Calculations on Th2CH3 [P-3m1] with DFT-r2SCAN yield a magnetic moment per atom of 0.00 μB per atom.

With DFT-r2SCAN, we obtain for Na6OS2 [P-62m] a magnetic moment per atom of 0.00 μB per atom.

Calculations on Tl2InBr3 [Amm2] with r²SCAN+rVV10 yield a magnetic moment per atom of 0.00 μB per atom.

With r²SCAN+rVV10, we obtain for CaI3(SCN) [Pmn2_1] a magnetic moment per atom of 0.00 μB per atom.

Calculations on TiAu2 [I4/mmm] with DFT-r2SCAN yield a magnetic moment per atom of 0.00 μB per atom.

Calculations on RbK2P [Fm-3m] with r²SCAN+rVV10 yield a magnetic moment per atom of 0.00 μB per atom.

With DFT-PBE, we obtain for Ca2ZnN2 [I4/mmm] a magnetic moment per atom of 0.00 μB per atom.

With r²SCAN+rVV10, we obtain for TaNb4Sb2Te2 [C2/m] a magnetic moment per atom of 0.00 μB per atom.

Calculations on CuCrO(AsO4) [Pnma] with DFT-r2SCAN yield a magnetic moment per atom of 0.25 μB per atom.

With DFT-r2SCAN, we obtain for SrPt3Be2 [P6/mmm] a magnetic moment per atom of 0.00 μB per atom.

Calculations on PdO(OH) [P2_1] with DFT-HSE06 yield a magnetic moment per atom of 0.00 μB per atom.

With HSE06+D3, we obtain for ScCr2Ga [Fm-3m] a magnetic moment per atom of 0.00 μB per atom.

With BEEF-vdW, we obtain for TlCrSe2 [P6_3/mmc] (remark: the magnetic order is undecided) a magnetic moment per atom of 0.75 μB per atom.

With DFT-r2SCAN, we obtain for PtCu3H [Pm-3m] a magnetic moment per atom of 0.00 μB per atom.

Calculations on BaSnS3 [C2221] with r²SCAN+rVV10 yield a magnetic moment per atom of 0.00 μB per atom.

With r²SCAN+rVV10, we obtain for NbSe2I2 [C2/m] a magnetic moment per atom of 0.00 μB per atom.

With DFT-r2SCAN, we obtain for CsRbHfF6 [F-43m] a magnetic moment per atom of 0.00 μB per atom.

With DFT-r2SCAN, we obtain for ordered ThSe0.5S1.5 [Pmc2_1] a magnetic moment per atom of 0.00 μB per atom.

With r²SCAN+rVV10, we obtain for BaAl2Se4 [P4/nbm] a magnetic moment per atom of 0.00 μB per atom.

With DFT-r2SCAN, we obtain for KMn4Sb2As [P4/mmm] a magnetic moment per atom of 0.00 μB per atom.

Calculations on BiOsSe [P21/c] with DFT-r2SCAN yield a magnetic moment per atom of 0.00 μB per atom.

With r²SCAN+rVV10, we obtain for Ti3O5F [P4/mmm] a magnetic moment per atom of 0.00 μB per atom.

Calculations on ErIr3B2 [P6/mmm] with DFT-r2SCAN (remark: 4f moments left out) yield a magnetic moment per atom of 0.00 μB per atom.

With DFT-r2SCAN, we obtain for LiSr2TcO6 [I4/m] a magnetic moment per atom of 0.00 μB per atom.

With DFT-HSE06, we obtain for FrPdF3 [R-3m] a magnetic moment per atom of 0.20 μB per atom.

With r²SCAN+rVV10, we obtain for MoSbSe2 [P3m1] a magnetic moment per atom of 0.00 μB per atom.

Calculations on NbRuAs [F-43m] with DFT-r2SCAN yield a magnetic moment per atom of 0.00 μB per atom.

Calculations on K3H2(OH) [Cm] with rev-vdW-DF2 yield a magnetic moment per atom of 0.00 μB per atom.

With DFT-r2SCAN, we obtain for perovskite CaZrS3 [Pnma] a magnetic moment per atom of 0.00 μB per atom.

With DFT-r2SCAN, we obtain for La2CuTiO6 [P2_1/c] a magnetic moment per atom of 0.00 μB per atom.

Calculations on CdGa6Al [Pm] with r²SCAN+rVV10 yield a magnetic moment per atom of 0.00 μB per atom.

With DFT-PBEsol, we obtain for MgHf2N3 [P-3m1] a magnetic moment per atom of 0.00 μB per atom.